First-principles data

CoTa4Si (P4/mcc, No. 124), V_Ta^{0}, 24 atoms per supercell by DFT-LDA → D(E) averaged from about 0.4 eV below to about 0.4 eV above EF 0.819 states/eV per atom
In2Sc2S (R-3m, No. 166) by GGA-PBEsol → D(E) averaged from about 0.4 eV below to about 0.4 eV above EF 0.611 states/eV per atom
Ag2Au (Fddd, No. 70), Pd_Au, 1 out of 8 by HISS → D(E) averaged from about 0.4 eV below to about 0.4 eV above EF 0.241 states/eV per atom
WNbS3Te (Pm, No. 6), V_Nb^{0}, 36 atoms per supercell by HSE06+D3(BJ) → D(E) averaged from about 0.4 eV below to about 0.4 eV above EF 0.306 states/eV per atom
Cu2Au2Ag (C2/m, No. 12) by GGA-PBEsol → D(E) averaged from about 0.4 eV below to about 0.4 eV above EF 0.285 states/eV per atom, Hill shear modulus 31.51 GPa, aggregate Young's modulus Y (VRH) 88.63 GPa, frequency of the highest optical mode at Γ in the computed cell 186.5 1/cm, mixing energy relative to Au3Cu2 and Ag3Cu2 in the C2/m structure -23.90 meV/atom, Poisson's ratio (Voigt–Reuss–Hill average) 0.406
Pt5Se4 (P21/c, No. 14) by GFN1-xTB (tight binding) → D(E) averaged from about 0.4 eV below to about 0.4 eV above EF 0.381 states/eV per atom
Pd7Ir (Fm-3m, No. 225), Co_Ir, 1 out of 4 by MS1 (remark: doubtful) → D(E) averaged from about 0.4 eV below to about 0.4 eV above EF 1.446 states/eV per atom
Al4Cu3PdLa2 (C222, No. 21), Fe_Cu (4-fold site), 1 out of 9 by GGA-PBEsol → D(E) averaged from about 0.4 eV below to about 0.4 eV above EF 0.692 states/eV per atom, spin polarization near the Fermi level -0.91 %, total magnetization of the cell 0.205 μ_B, maximum local spin moment 0.291 μ_B